DFT results

| crystal | symmetry | method | Pt atomic magnetic moment μ(Pt) [μ_B] |
|---|---|---|---|
| Ni5Pt4 | #139 | r2SCAN meta-GGA | 0.37 |